Q: What does r²SCAN+rVV10 give for Mo2Te3Se (Pm, No. 6)?
A: The interband ε2 (0.5 eV) is 12, the interband ε2 (0.75 eV) is 14, the interband ε2 (1 eV) is 9.7, the interband ε2 (1.25 eV) is 8.7, the interband ε2 (1.5 eV) is 8.6 and the interband ε2 (2 eV) is 9.2.

Task: estimate the r2SCAN meta-GGA result for SrGe5 (Imma, No. 74).
Answer: interband ε2 (3 eV) 21 and interband ε2 (5 eV) 6.9

Task: estimate the r2SCAN meta-GGA result for ScZr2Cu4Si4 (Immm, No. 71).
Answer: interband ε2 (0.5 eV) 49, interband ε2 (0.75 eV) 21, interband ε2 (1 eV) 18, interband ε2 (1.25 eV) 18, interband ε2 (1.5 eV) 21 and interband ε2 (2 eV) 22

Task: estimate the r2SCAN meta-GGA result for ε-Cu3Sn (Pmmn, No. 59).
Answer: interband ε2 (3 eV) 15 and interband ε2 (5 eV) 7.0